DFT results

* CaSiC (space group #63): r2SCAN+rVV10 magnetic moment per formula unit 0.00 μB
* Fe2Al (space group #141): r²SCAN magnetic moment per formula unit 4.99 μB